Calculated properties

With r²SCAN+rVV10, we obtain for the tantalum gallium nitride Ta₄Ga₂N in Pbam a conventional cell volume (14 atoms) of 214.2 Å³.

With r2SCAN, we obtain for intermetallic Ba₅Sr₄In₄ in I4/m a conventional cell volume (26 atoms) of 1133 Å³ and a volume per atom of 43.56 Å³.

With PBEsol, we obtain for InAl2N2Sb in Imm2 a conventional cell volume of 198.2 Å³, a number of formula units Z of 2 and a volume per atom of 16.52 Å³.

Calculations on the lithium barium phosphide LiBaP in P-6m2 with r2SCAN yield a conventional cell volume of 76.29 Å³ and a number of formula units Z of 1.

With LDA, we obtain for the lithium rhodium nickel carbide LiRh₂NiC in P4/mmm a conventional cell volume (5 atoms) of 57.58 Å³.

Calculations on intermetallic HfAuGa in F-43m with PBEsol yield a conventional cell volume of 237.6 Å³ and a number of atoms in the cell of 12.

With r²SCAN+SOC, we obtain for intermetallic BaCu in P6₃/mmc a conventional cell volume of 286.3 Å³ and a number of formula units Z of 4.

With PBEsol, we obtain for KCN in Pmmn a conventional cell volume of 133.1 Å³ and a number of formula units Z of 2.